Computed values

crystal  system  functional  remark  calculated optical bandgap (E_g^opt) [eV]  measured
spinel cadmium ferrite  structure optimized with r2SCAN+U  r²SCAN+U with independent particles and HSE06's gap, where absorption reaches 1 per μm  by direct transitions alone, 0.08 eV above the indirect gap  3.47  band gap = 2.3 eV (n-type)